First-principles data

Nb₄MgO₁₀ (P1), p-type transport
functional: r2SCAN + SOC
remark: The undoped crystal's own electrons and holes change the coefficient by 10 μV/K or more up to 10¹⁹ per cm³ at 600 K and up to 10²⁰ at 900 K, and the second set's often at heavier doping and lower temperature too. Those values, of which some even have their sign reversed, hang on the gap, and on giving electrons and holes the same relaxation time. r2SCAN usually makes a gap too narrow. HSE06 gives these bands a gap of 1.26 eV
Seebeck coefficient (1e+18 cm⁻³ doping, 900 K): -179 μV K⁻¹
Seebeck coefficient (1e+19 cm⁻³ doping, 900 K): -125 μV K⁻¹
Seebeck coefficient (1e+20 cm⁻³ doping, 900 K): 246 μV K⁻¹
Seebeck coefficient (1e+21 cm⁻³ doping, 900 K): 183 μV K⁻¹